With HSE06 hybrid DFT, we obtain for K2AuF in R-3m a lowest zone-centre optic mode frequency (negative when imaginary) of 67.27 1/cm.

Calculations on BaRu2Xe5F22 in Fmmm with r²SCAN and HSE06 yield an ε(0) of 5.9.

With r²SCAN+rVV10 with HSE06 band edges, we obtain for hexagonal BN(0001) grown on cubic GeTe(100) a valence band offset (BN relative to GeTe) of -2.46 eV and a conduction band offset (BN relative to GeTe) of 2.78 eV.

With r2SCAN meta-GGA, we obtain for TiTaGaC in P63mc a color coordinate L* of 74, a redness (a*) of 4, a CIE b* of -2 and a chroma in the CIE L*a*b* colour space of 4.

Calculations on hole carriers in YS2 (yttrium disulfide) in C2/m with HSE06 + spin-orbit coupling yield a (PF/τ)_max (300 K) of 11 ×10¹⁰ W/(m K² s), a (PF/τ)_max (600 K) of 35 ×10¹⁰ W/(m K² s) and a (PF/τ)_max (900 K) of 58 ×10¹⁰ W/(m K² s).

With DFT (PBEsol), we obtain for BaLa2O6Zr in R3 a ΘD (elastic) of 329.1 K.

With r²SCAN+rVV10, we obtain for a (100)-oriented GeS4Sr3 surface in Pmn21 (remark: from the mean of two faces 1.2 eV apart) a surface semilocal EA of 1.81 eV and a surface semilocal IP of 4.14 eV.

With r2SCAN meta-GGA, we obtain for AlCuPdPt in Pmmm an energy width ΔE of the hyperbolic window of 0.00 eV and an avg. Im ε_inter for λ from 800 to 2500 nm of 40.

Calculations on a complex of an interstitial H atom and substitutional Ti on the Si site in 4H-silicon carbide with HSE06 hybrid DFT (remark: shallow levels aren't counted) yield a maximum stable charge of 1 e and a most negative thermodynamically stable charge state of -1 e.

Calculations on HfSi4Zr in Amm2 with r2SCAN meta-GGA yield a shortest Si–Si distance of 2.39 Å, a first-neighbor distance r(Hf–Si) of 2.70 Å and a first-neighbor distance r(Zr–Si) of 2.72 Å.

Calculations on substitutional O on the Te site in GeInTe3 in R-3 with r²SCAN+rVV10 with HSE06 band edges yield a zero-phonon transition energy for hole capture by the q = -2 defect of 0.88 eV, a relaxation energy for hole capture in charge state -2 of 0.38 eV, an average phonon energy for hole capture in charge state -2 of 16 meV, a classical energy barrier for hole capture by multiphonon emission at charge -2 of 0.17 eV, a luminescence band maximum for radiative capture of a hole by the defect with charge -2 of 0.50 eV and an emission bandwidth at room temperature for hole capture by a center of charge -2 of 0.33 eV.

Calculations on TaCu4Au5 in P4/mmm with r2SCAN meta-GGA (remark: metallic, and in good metals electrons carry most of the heat) yield a bulk/shear modulus ratio of 4.17, a longitudinal wave velocity of 3.74 km/s, a transverse sound velocity of 1.60 km/s, an average speed of sound of 1.80 km/s, a TD of 217 K and a minimum lattice thermal conductivity κ_min of 0.63 W/(m·K).